Simulation summary

- BaLa2ZnO5 (space group #140), gold dopant on a zinc site, 1/4 substitution: r2SCAN meta-GGA net spin magnetisation per cell 1 Bohr magnetons, maximum spin magnetic moment on a single atom 0.247 Bohr magnetons
- In2AlP3 (space group #156), cadmium dopant on an indium site (site 3 of 4), 1/16 substitution: r2SCAN meta-GGA (remark: doubtful: the moment doesn't fit the electron count, so bands are partly filled on this k-mesh) net spin magnetisation per cell 0.556 Bohr magnetons, maximum spin magnetic moment on a single atom 0.081 Bohr magnetons
- tristrontium dibismuthide (space group #164), germanium dopant on a bismuth site, 1/12 substitution: DFT (PBEsol) (remark: doubtful: the k-mesh, or the interpolation on it, may be too coarse) net spin magnetisation per cell 0.222 Bohr magnetons, maximum spin magnetic moment on a single atom 0.085 Bohr magnetons
- Hf3VS2Se6 (space group Cm), neutral Hf vacancy (next to 1 S and 5 Se), 36-atom cell: HSE06+D3(BJ) net spin magnetisation per cell 5.547 Bohr magnetons, maximum spin magnetic moment on a single atom 1.189 Bohr magnetons
- LiNbO3-type ZnSnO3 (space group R3c), Re substituting for Sn, 1 in 8: DFT (PBEsol) net spin magnetisation per cell 2.926 Bohr magnetons, maximum spin magnetic moment on a single atom 1.553 Bohr magnetons
- Mg3Cd3Zn2O8 (space group #38), neutral missing magnesium atom (site 2 of 3), 32-site supercell: LC-ωPBE net spin magnetisation per cell 2 Bohr magnetons
- Zn2Cl3Br (space group #25), sulfur dopant on a chlorine site (site 3 of 3), 1/12 substitution: DFT-LDA net spin magnetisation per cell 0.999 Bohr magnetons, maximum spin magnetic moment on a single atom 0.423 Bohr magnetons
- HfFe2Al (space group #123), neutral hafnium on the aluminum site, 32-site supercell: r2SCAN meta-GGA (remark: doubtful: two programs disagree under PBEsol) net spin magnetisation per cell 5.258 Bohr magnetons
- CdZn2SSe2 (space group #119), bismuth dopant on a selenium site, 1/10 substitution: DFT (PBEsol) net spin magnetisation per cell 1 Bohr magnetons, maximum spin magnetic moment on a single atom 0.201 Bohr magnetons
- MnBi2GeS6 (space group R3), neutral Mn-on-Bi antisite (site 2 of 2), 30-atom cell: r2SCAN+rVV10 (remark: not the ground state; doubtful: the moment doesn't fit the electron count, so bands are partly filled on this k-mesh) net spin magnetisation per cell 15.13 Bohr magnetons, maximum spin magnetic moment on a single atom 4.324 Bohr magnetons
- monoclinic gallium(III) sulfide (space group #9), tantalum dopant on a gallium site (site 2 of 2), 1/12 substitution: r2SCAN meta-GGA net spin magnetisation per cell 2 Bohr magnetons
- BeCu2SiS4 (space group #121), lead dopant on a copper site, 1/10 substitution: DFT (PBEsol) (remark: doubtful) net spin magnetisation per cell 0.141 Bohr magnetons, maximum spin magnetic moment on a single atom 0.010 Bohr magnetons
- MgVO3 (space group #63), gold dopant on a magnesium site, 1/6 substitution: DFT (PBEsol) net spin magnetisation per cell 5 Bohr magnetons, maximum spin magnetic moment on a single atom 0.739 Bohr magnetons
- calcium orthostannate (space group #55), rhenium dopant on a tin site, 1/4 substitution: MS1 net spin magnetisation per cell 3 Bohr magnetons, maximum spin magnetic moment on a single atom 2.416 Bohr magnetons
- Lu2Si2O7 (space group C2/m), Nb substituting for Si, 1 in 6: r2SCAN+rVV10 net spin magnetisation per cell 1 Bohr magnetons, maximum spin magnetic moment on a single atom 0.454 Bohr magnetons
- Mn2CoAl (space group F-43m), Ag substituting for Mn (next to 4 Co and 4 Mn), 1 in 16: HSE06 hybrid DFT (remark: doubtful: the run may have ended in a false, metastable or unconverged electronic or spin state) net spin magnetisation per cell 64 Bohr magnetons, maximum spin magnetic moment on a single atom 3.813 Bohr magnetons